[r2SCAN meta-GGA] Ga4HfV2 (space group I4/mmm, #139): magnetic moment per formula unit = 0.00 μB
[r2SCAN meta-GGA] Ba10O41Tb20 (space group Pm, #6) (remark: 4f moments left out): magnetic moment per formula unit = 0.00 μB
[r2SCAN meta-GGA] NpAs2 (space group P4/nmm): magnetic moment per formula unit = 0.00 μB
[r2SCAN+U] Cu2FeO4V (space group P2_1/m, #11): magnetic moment per formula unit = 0.00 μB
[r2SCAN meta-GGA] Ho2Ru2Si3Zr (space group Cmcm, #63) (remark: 4f moments left out): magnetic moment per formula unit = 0.00 μB
[DFT (PBEsol)] FeRhNi6 (space group Fmmm) (remark: another spin order may be lower): magnetic moment per formula unit = 7.28 μB
[BEEF-vdW] Al3Cu7Ru2 (space group I-4m2, #119) (remark: another spin order may be lower): magnetic moment per formula unit = 0.52 μB
[HSE06 hybrid DFT] As2Cd2Ra (space group P6_3/mmc, #194): magnetic moment per formula unit = 0.00 μB
[r2SCAN meta-GGA] AgIn5Sc6 (space group Cmmm, #65): magnetic moment per formula unit = 0.00 μB
[HSE06 hybrid DFT] CuNaS (space group P6_3/mmc, #194): magnetic moment per formula unit = 0.00 μB
[r2SCAN meta-GGA] Ge4K7NaO17Zn4 (space group P2_1, #4): magnetic moment per formula unit = 0.00 μB
[r2SCAN meta-GGA] BaMnP2Zn (space group I-4m2, #119): magnetic moment per formula unit = 0.00 μB
[r2SCAN meta-GGA] Mn2SeTe (space group P-6m2, #187): magnetic moment per formula unit = 0.00 μB
[r2SCAN+rVV10] AuSb2Sm (space group P4/nmm, #129) (remark: 4f moments left out): magnetic moment per formula unit = 0.00 μB
[r2SCAN meta-GGA] Co3RhSi2 (space group R-3m, #166) (remark: the magnetic order is undecided): magnetic moment per formula unit = 3.7 μB
[r2SCAN+rVV10] 3R-Cl2Zr: magnetic moment per formula unit = 0.00 μB
[PBE+U] CrCu4F12Na (space group Cmmm, #65) (remark: another spin order may be lower): magnetic moment per formula unit = 7.00 μB
[DFT (PBEsol)] IrPRu (space group F-43m, #216): magnetic moment per formula unit = 0.00 μB
[r2SCAN meta-GGA] AsFeMo (space group Pnma, #62): magnetic moment per formula unit = 0.00 μB
[SCAN] MnTe (space group Fm-3m, #225) (remark: not the ground state): magnetic moment per formula unit = 4.72 μB
[r2SCAN meta-GGA] HgMn16Rh15Si16 (space group Cm, #8): magnetic moment per formula unit = 60.76 μB
[r2SCAN meta-GGA] Ca2CdO6W (space group R3, #146): magnetic moment per formula unit = 0.00 μB
[DFT-LDA] AsFePdPt4 (space group P4/mmm, #123): magnetic moment per formula unit = 0.00 μB
[r2SCAN meta-GGA] MnPt3 (space group P6_3/mmc, #194): magnetic moment per formula unit = 4.4 μB
[r2SCAN meta-GGA] Ni8Sn (space group I4/mmm): magnetic moment per formula unit = 4.20 μB
[r2SCAN meta-GGA] ClF6PSr (space group Pnma, #62): magnetic moment per formula unit = 0.00 μB
[r2SCAN meta-GGA] FePt12Ti3 (space group P4/mmm, #123): magnetic moment per formula unit = 0.00 μB
[DFT (PBEsol)] Ba2O6RuZr (space group P4/mmm, #123) (remark: another spin order may be lower): magnetic moment per formula unit = 1.78 μB
[r2SCAN+rVV10] AlSb8Te7U8 (space group I4mm, #107) (remark: the magnetic order is undecided): magnetic moment per formula unit = 24.12 μB
[r2SCAN meta-GGA] AsN2V4Zn (space group P-6m2, #187): magnetic moment per formula unit = 0.00 μB
[DFT (PBEsol)] Cu2Fe2S2SeTe (space group C2, #5): magnetic moment per formula unit = 0.00 μB
[DFT (PBE)] La3CoNi2 (space group Pnma): magnetic moment per formula unit = 0.00 μB